Calculations on Ga3P2As (Imm2) with GFN1-xTB (tight binding) yield a conventional cell volume (12 atoms) of 275.0 Å³ and a volume per atom of 22.92 Å³.
With r2SCAN+U, we obtain for K2Mn(SeO4)2·2H2O (P-1) a volume of the conventional unit cell (19 atoms) of 244.2 Å³.
With r2SCAN+rVV10, we obtain for Na2AgAcCl6 (R3) a cell volume V (hexagonal axes) of 804.9 Å³ and a number of atoms in the cell of 30.
Calculations on V2ReMn (P4/mmm) with DFT-r2SCAN yield a volume of the unit cell (4 atoms) of 54.24 Å³.
Calculations on RuF2Cl2 (Cmmm) with rVV10 (remark: not the ground state) yield a unit cell volume (Z = 2) of 179.1 Å³.
Calculations on GaAlS3 (Cc) with r2SCANh yield a unit-cell volume (Z = 4) of 437.6 Å³.
Calculations on PtPdSi2 (Pmc21) with DFT-PBE yield a cell volume (8 atoms) of 121.6 Å³ and a volume per atom of 15.20 Å³.
Calculations on Pt4Pd3 (Immm) with EAM (force field) yield a unit cell volume of 207.0 Å³, a number of formula units Z of 2 and a volume per atom of 14.78 Å³.
With PET-MAD-S 1.6 (machine-learned potential), we obtain for CdIn2S4 (Ama2) a conventional cell volume (28 atoms) of 735.5 Å³.
With DFT-PBE, we obtain for HfZrPtAl (F-43m) a cell volume V (Z = 4) of 291.4 Å³.
Calculations on V7Rh6 (R-3m) with DFT-PBEsol yield a volume of the conventional unit cell (hexagonal axes, Z = 3) of 537.8 Å³.
With MACE-MPA-0 (machine-learned potential), we obtain for TiBi (Pm-3m) a unit cell volume (2 atoms) of 44.34 Å³.
With r2SCAN+D4, we obtain for CdHgZn3Te5 (R3m) a unit cell volume (hexagonal axes) of 923.9 Å³, a number of atoms in the cell of 30 and a volume per atom of 30.80 Å³.
With DFT-PBEsol, we obtain for Ag2AlBO4 (I-4) a unit cell volume of 172.0 Å³ and a number of atoms in the cell of 16.
With r2SCAN+rVV10, we obtain for Rb2HgCl4 (Ama2) a unit cell volume (Z = 4) of 889.3 Å³.
Calculations on Ga3AlN4 (Cm) with DFT-PBEsol yield a unit cell volume of 178.2 Å³, a number of formula units Z of 2 and a volume per atom of 11.14 Å³.